Computed values

PtCoO₂ (011̄2) on a rhombohedral CuAlO₂ (011̄2) substrate was studied in r²SCAN+rVV10 with HSE06 band edges (remark: this method failed a lab check: a barrier's change between two metals on one substrate), where its n-type Schottky barrier equals 2.13 eV and its p-type Schottky barrier equals 1.37 eV. a film of Co (0001) on LaOBr (001) (matlockite structure) was studied in r²SCAN+rVV10 with HSE06 band edges, where its n-type Schottky barrier equals 1.30 eV. Within r²SCAN+rVV10 with HSE06 band edges, R-3m Bi(01-12) on P21/m TiS3(001) (remark: this method failed a lab check: a barrier's change between two metals on one substrate) is found to have an n-type Schottky barrier of 0.24 eV and a p-type Schottky barrier of 0.84 eV. BaSi₆ on a ZnO (101̄0) substrate was studied in r²SCAN with HSE06 band edges (remark: this method failed its lab check), where its n-type Schottky barrier equals -0.42 eV and its p-type Schottky barrier equals 2.92 eV.